Calculated properties

| Compound | Symmetry | Functional | Result |
|---|---|---|---|
| ordered Sn0.5Ge0.25Si0.25O2 | P2/m | r²SCAN | cell volume V (12 atoms) 123.1 Å³ |
| Sr2GeO4 (strontium orthogermanate) | Pna21 | r²SCAN | unit cell volume 835.5 Å³; number of atoms in the cell 56 |
| PbFCl-type BaFBr | - | r²SCAN | volume of the unit cell 152.6 Å³; number of atoms in the cell 6 |
| B2 AuCd | - | PBE | volume of the conventional unit cell (Z = 1) 37.53 Å³; volume per atom 18.76 Å³ |